Simulation summary

* Zr$_{2}$MnIr$_{2}$CuAl$_{2}$ in P-4m2, no. 115: r²SCAN shear modulus 46.7 GPa, Young's modulus 128 GPa, Poisson ratio 0.37, density 9.74 g/cm³, hydrostatic bulk modulus 166 GPa, universal anisotropy index 1.5
* NaLi$_{2}$O$_{3}$ in R32, no. 155: r²SCAN+D3(BJ)-ATM calculated band gap 2.40 eV
* La$_{2}$TaMoN$_{5}$ in P2$_{1}$, no. 4: r²SCAN field gradient Vzz (Ta) 30.3 ×10²¹ V/m², field gradient's asymmetry (Ta) 0.31, quadrupole coupling size (Ta) 2320 MHz, highest NQR line (Ta) 492 MHz, field gradient Vzz (Mo) -8.57 ×10²¹ V/m², field gradient's asymmetry (Mo) 0.65
* MnSbTe in P21/c: r²SCAN+rVV10 plasma frequency 2.05 eV, rms Fermi velocity 4.17 ×10⁵ m/s, resistivity times mean free path 55.3 ×10⁻¹⁶ Ω m², lowest plasma frequency 1.79 eV, highest plasma frequency 2.43 eV, resistivity times mean free path along best axis 43.3 ×10⁻¹⁶ Ω m²